Calculations on cubic NaBaZrBiO₆ (F-43m, No. 216) with PET-OMat-S (machine-learned potential) yield a unit-cell volume of 598.7 Å³ and a number of atoms in the cell of 40.
Calculations on orthorhombic LiB₇ (Cmmm, No. 65) with PBE yield a unit cell volume of 259.8 Å³ and a number of formula units Z of 4.
Calculations on rhombohedral AuGaO₂ (R-3m, No. 166) with PET-OMat-S (machine-learned potential) yield a unit cell volume (hexagonal axes) of 150.4 Å³ and a number of formula units Z of 3.
With PBEsol, we obtain for tetragonal Ni₂CuGa (P4/mmm, No. 123) a cell volume of 44.92 Å³ and a number of atoms in the cell of 4.